| formula | symmetry | theory | unit cell volume (Z = 2) [Å³] |
|---|---|---|---|
| ErS2 | P4/nmm | GGA-PBEsol | 111.4 |